First-principles data

Crystal; Space group; Case; Method; Remark; Result; experiment
post-titanite CaGe2O5; -; -; DD-r2SCANH with spin-orbit coupling; -; lowest direct band-to-band transition energy minus band gap in DD-r2SCANH 0.00 eV; -
TiCrPd14; P4/mmm; -; r2SCAN meta-GGA; -; "PDOS(EF) of titanium 3d orbitals per eV per atom of Ti 0.37; PDOS(EF) of chromium 3d orbitals per eV per atom of Cr 1.69; PDOS(EF) of palladium 4d orbitals per eV per atom of Pd 1.03"; -
TaV2Nb2Si10; I4/mmm; at 7.5 GPa; r2SCAN meta-GGA; -; "length of lattice vector a 3.166 angstrom; unit-cell edge length c 39.78 angstrom; D_calc 6.244 g/cm^3; mean distance to the closest neighbouring atom 2.541 angstrom; shortest V–X distance (X in the first shell) 2.516 angstrom; distance from V to its farthest first-shell neighbor 2.561 angstrom"; -
Hf2TiNi4Sb4; I-42m; -; r2SCAN with spin–orbit coupling; The undoped crystal's own electrons and holes change the coefficient by 10 μV/K or more up to 10¹⁸ per cm³ at 600 K and up to 10¹⁹ at 900 K, and the second set's often at heavier doping and lower temperature too. Those values hang on the gap, and on giving electrons and holes the same relaxation time. HSE06 gives these bands a gap of 0.73 eV; "300 K thermoelectric power (TEP) without doping 225 uV/K; 600 K thermoelectric power (TEP) without doping 48 uV/K; 900 K thermoelectric power (TEP) without doping -27 uV/K"; -
Pb8S3SeTe4; R-3m; -; r2SCANh; -; computed direct band gap 1.234 eV; -
Sc3C2F; Immm; -; HSE06 hybrid DFT; -; "computed direct gap Eg^dir 0.58 eV; computed band gap with SOC 0.30 eV; computed Eg^dir (with SOC) 0.58 eV"; -
Nb15Fe16Sb16; I-43m; double counting: fixed, bands: pbesol, kelvin: 600; PBEsol+DMFT at 600 K with a fixed double counting; -; relative DMFT spectral weight of the magnetic ions at the poorer gap edge (taken as 0 for no gap or a gap set by a wide band) 0.00 %; -
MgZnGa4; Pmmm; -; r2SCAN meta-GGA; -; "occupation n_3d per Zn atom 9.9; normalized first moment of the occupied Zn 3d projected density of states about EF -7.82 eV; occupation n_4s per Ga atom 1.3; normalized first moment of the occupied Ga 4s projected density of states about EF -5.69 eV; occupation n_4p per Ga atom 2.3; normalized first moment of the occupied Ga 4p projected density of states about EF -4.03 eV"; -
Rb2ZnSn; Cmcm; -; r2SCAN meta-GGA; -; "average Bader charge of Rb 0.71 e; average Bader charge of Zn -0.28 e; average Bader charge of Sn -1.14 e"; -
InGaSeS2; Cmc2_1; -; r2SCAN+rVV10 shifted to the HSE06 gap; -; "computed excess of the optical onset over the energy gap 0.21 eV; energy at which direct absorption first reaches 10 per micrometre 3.44 eV; direct-transition absorption coefficient α(589 nm) 0.00 per μm; theoretical maximum power conversion efficiency of a 0.5 μm thick solar cell from direct absorption 9.7 %"; -
RbAl(SeO4)2; P-3; -; r2SCAN meta-GGA; -; computed band gap 4.5 eV; -
Ag2HgGeTeS3; Cm; -; r2SCAN+rVV10; -; DOS-weighted average of E − E_VBM over occupied S 3p states -3.52 eV; -
CaGa2Se4; Fddd; -; r2SCAN meta-GGA; -; "average Bader volume of Ca 15.0 Å3; average Bader volume of Ga 14.0 Å3; average Bader volume of Se 33.4 Å3"; -
Ca2YPd3; Cmmm; -; r2SCAN meta-GGA; -; V/N 22 Å³ per atom; -
delafossite YCuO2; R-3m; -; r2SCAN meta-GGA; -; "length of lattice vector a 3.530 angstrom; unit-cell edge length c 17.06 angstrom"; a = 3.533, c = 17.136 Å (delafossite)
Zr2Cu in contact with ZnSe (001); -; -; r2SCAN meta-GGA; -; specific interface energy γi -0.46 J/m^2; -
ordered Sc0.6Al0.2Ga0.2N; Imm2; -; PET-MAD-S 1.6 (machine-learned potential); -; bulk modulus 210 GPa; -
ZrTa2C3; C2/c; -; HISS+SOC; -; average DOS within approximately ±0.4 eV of the Fermi level 0.220 states/eV per atom; -
AgSn3; P4/mmm; -; HSE06 hybrid DFT; -; computed band gap 0.0 eV; -
Ca3HfMn2O9; P-3m1; on the lattice of Sr3HfMn2O9; rSCAN; doubtful; electron band mass 0.63 m_e; -
Sr2RhZn3; Pmm2; -; r2SCAN meta-GGA; -; computed band gap 0.0 eV; -
CaBi2F12(001) surface; P-1; outermost layer F, subsurface F and BiF, from the bulk band edges; HSE06 hybrid DFT; -; surface ionization potential (IP) 12.3 eV; -
LaRhPdGe2; P4/nmm; -; r2SCAN meta-GGA; -; E_form -0.9 eV per atom; -
MnPd7Sb2Te2; I4/mmm; -; r2SCAN meta-GGA; -; "Vzz(Sb) -17.1 ×10²¹ V/m²; Sb-site field-gradient asymmetry parameter 0.00; Sb quadrupolar coupling magnitude 225 MHz; highest zero-field quadrupole resonance frequency of the Sb nuclei 67.5 MHz; Vzz(Te) -13.2 ×10²¹ V/m²; Te-site field-gradient asymmetry parameter 0.00"; -